LaY5Sc2 in Pbam, No. 55
functional: DFT (r2SCAN)
electron population outside the atomic regions per formula unit: 0.26

Y10PtAl3 in P63/mmc
functional: DFT (r2SCAN)
electron population outside the atomic regions per formula unit: 0.77

CsRb6Au2O in P1, No. 1
functional: DFT (r2SCAN)
electron population outside the atomic regions per formula unit: 0.18

Sc5Si2As in I4/mcm, No. 140
functional: DFT (r2SCAN)
electron population outside the atomic regions per formula unit: 0.22

Ca5Sb2As in Pnma, No. 62
functional: r²SCAN+rVV10
electron population outside the atomic regions per formula unit: 0.32

SrMg9Ga3 in C2/m, No. 12
functional: DFT (r2SCAN)
electron population outside the atomic regions per formula unit: 0.80

Ba7Sr2 in P-31m, No. 162
functional: DFT (r2SCAN)
electron population outside the atomic regions per formula unit: 0.12

Sr5Pt2Ag in I4/mcm
functional: DFT (r2SCAN)
electron population outside the atomic regions per formula unit: 0.05

ZrV in P4/nmm, No. 129
functional: DFT (r2SCAN)
electron population outside the atomic regions per formula unit: 0.04

Ca2As in I4/mmm, No. 139
functional: r²SCAN+rVV10
electron population outside the atomic regions per formula unit: 0.41

Sc9In2Ga in P4/mmm, No. 123
functional: DFT (r2SCAN)
electron population outside the atomic regions per formula unit: 0.32

Ac2Pa2O7 in Fd-3m, No. 227
functional: DFT (r2SCAN)
electron population outside the atomic regions per formula unit: 0.02